Calculated properties

Q: What does r2SCAN+rVV10 give for amorphous La0.85Ta0.09Hf0.06O1.62 (remark: a learned potential made the glass)?
A: The density is 6.55 g/cm³.

Q: What does r²SCAN give for Ba3In (space group P6_3/mmc)?
A: The net moment is 0.20 μB/atom.

Q: What does r²SCAN give for Sc6Mg2O (space group Fm-3m) (remark: metallic, and in good metals electrons carry most of the heat)?
A: The electronic thermal conductivity by Wiedemann Franz at 300 K is 11 W/(m K), the bulk over shear modulus is 1.49, the longitudinal sound speed is 6.47 km/s, the transverse sound speed is 3.85 km/s, the mean sound speed is 4.26 km/s, the Debye temperature is 461 K and the minimum lattice thermal conductivity is 1.0 W/(m K).

Q: What does HSE06 with spin–orbit coupling give for holes in La5AgSe8 (space group I-4)?
A: The highest power factor over relaxation time (300 K) is 13 ×10¹⁰ W/(m K² s), the highest power factor over relaxation time (600 K) is 19 ×10¹⁰ W/(m K² s) and the highest power factor over relaxation time (900 K) is 19 ×10¹⁰ W/(m K² s).

Task: estimate the r2SCAN+rVV10 result for amorphous Ge0.39Se0.34Sb0.27 (remark: a learned potential made the glass).
Answer: density 5.252 g/cm³, Young's modulus 34.955 GPa, mean coordination 3.137, mean bond length 2.584 Å and formation energy -0.028 eV/atom

Q: What does r2SCAN+rVV10 with HSE06 band edges give for a missing indium atom in chalcopyrite AgInSe2 (space group I-42d)?
A: The transition level above valence band (+2/+1) is 0.10 eV and the transition level below conduction band (+2/+1) is 0.83 eV.

Task: estimate the r²SCAN result for K3Sr2BiO6 (space group C2/m).
Answer: theoretical least direct gap with spin-orbit coupling 2.14 eV

Q: What does HISS give for Rb2NaCaF6 (space group Fm-3m) (at 9 GPa)?
A: The lowest optical phonon at the zone centre (negative if imaginary) is -87.06 cm⁻¹.

Task: estimate the r2SCAN with HSE06 band edges result for a hydrogen interstitial defect in YP5 (space group P2_1/m).
Answer: transition level above valence band (+1/0) 0.67 eV and transition level below conduction band (+1/0) 0.04 eV

Task: estimate the r²SCAN result for beta-LiPb.
Answer: density 8.01 g/cm³, cohesive energy 2.52 eV/atom and states at Fermi level 0.324 per eV per atom

Q: What does r2SCAN with spin–orbit coupling give for rhombohedral As (remark: The undoped crystal's own electrons and holes change the coefficient by 10 μV/K or more up to 10²⁰ per cm³ at 300 K, up to 10²¹ at 600 K and up to 10²¹ at 900 K, and the second set's often at heavier doping and lower temperature too. Those values hang on the overlap, and on giving electrons and holes the same relaxation time. r2SCAN can close a real gap. HSE06 gives these bands no gap)?
A: The undoped Seebeck coefficient with scattering by density of states (300 K) is 5 μV/K, the undoped Seebeck coefficient with scattering by density of states (600 K) is 10 μV/K and the undoped Seebeck coefficient with scattering by density of states (900 K) is 14 μV/K.

Task: estimate the r²SCAN result for Fe6Co (space group R-3m).
Answer: density 8.10 g/cm³, energy above competing phases 8 meV/atom, cohesive energy 4.74 eV/atom and states at Fermi level 0.60 per eV per atom

Task: estimate the r²SCAN result for LuMoC2 (space group R-3m).
Answer: volume 11.8 Å³/atom

Q: What does r²SCAN give for NaPtGaO4 (space group Imma)?
A: The theoretical least direct gap is 0.51 eV.

Task: estimate the r2SCAN+rVV10 shifted to the HSE06 gap result for C10H11NO2 (space group P21).
Answer: refractive index at long wavelengths 1.70, electronic permittivity 2.90, refractive index at 589 nm 1.74, birefringence at long wavelengths 0.159, birefringence at 589 nm 0.185 and Abbe number 27

Task: estimate the r²SCAN result for GaCrV3Se8 (space group R3m).
Answer: rms displacement along one axis at 298 K (Ga) 0.086 Å, rms displacement along one axis at 298 K (Cr) 0.086 Å, rms displacement along one axis at 298 K (V) 0.089 Å and rms displacement along one axis at 298 K (Se) 0.087 Å

Q: What does r²SCAN give for CaPt2Ga2 (space group P4/nmm)?
A: The unscreened plasma energy of free electrons is 4.21 eV, the least unscreened plasma energy over polarisations is 3.45 eV, the lowest plasmon is 13.78 eV, the plasmonic quality −ε1/ε2 at 633 nm is 0.79, the sunlight absorbed by an opaque piece is 33 % and the daylight through a 10 nm film is 31 %.

Task: estimate the r2SCAN+rVV10 result for Ba11CdTe4O24 (space group I41/a).
Answer: shear modulus 44 GPa and Young's modulus 116 GPa

Task: estimate the r²SCAN result for NiMoN2 (space group P63/mmc).
Answer: volume 9.4 Å³/atom

Q: What does HSE06 give for a neutral selenium interstitial in In4Ga3Te6Se (space group P-1) (28-atom supercell, referenced to the pure elements) (remark: doubtful: it includes the strain energy of another functional's geometry)?
A: The defect formation energy is 1.29 eV.

Task: estimate the r²SCAN result for NiRh5Pt4 (space group P4/mmm).
Answer: states at Fermi level with spin-orbit coupling 1.38 per eV per atom and cohesive energy with spin-orbit coupling 5.16 eV/atom

Q: What does PET-OMat-S (machine-learned potential) give for In2Ga3P4As (space group R3m)?
A: The lowest optical phonon at the zone centre (negative if imaginary) is 38.79 cm⁻¹.

Task: estimate the r²SCAN result for K2Pt(CN)4Br2 (space group P21/c).
Answer: energy of formation -0.28 eV/atom

Task: estimate the r²SCAN result for Cu3SnO4 (space group Cm) (remark: metallic, and in good metals electrons carry most of the heat).
Answer: bulk over shear modulus 2.95, longitudinal sound speed 4.13 km/s, transverse sound speed 2.00 km/s, mean sound speed 2.24 km/s, Debye temperature 287 K and minimum lattice thermal conductivity 0.83 W/(m K)